First-principles data

Ti5Au [Cmmm] by GGA-PBEsol -> lowest zone-centre optic mode frequency (negative when imaginary) 90.35 cm^-1
KLi6AsO6 [R-3m] by PET-OMAD-S (machine-learned potential) -> lowest zone-centre optic mode frequency (negative when imaginary) 108.0 cm^-1, lattice thermal conductivity at 300 K, averaged over x, y and z 6.855 W/m·K, phonon thermal conductivity perpendicular to the c-axis at 300 K 6.861 W/m·K, κ<sub>ph</sub> ∥ c at 300 K 6.844 W/m·K, isotropic average of the lattice thermal conductivity tensor at 300 K in the absence of isotopic disorder 6.948 W/m·K
InB<sub>3</sub>PSb<sub>3</sub> [Pmm2] by PET-OMat-S (machine-learned potential) -> lowest zone-centre optic mode frequency (negative when imaginary) 31.71 cm^-1